Calculated properties

- hexagonal SnSiO4 [P6_3mc, No. 186]: LDA (remark: doubtful: it includes the strain energy of another functional's geometry) enthalpy of mixing ΔH_mix from the P63/mmc end members SiO2 and SnO2 16.73 meV/atom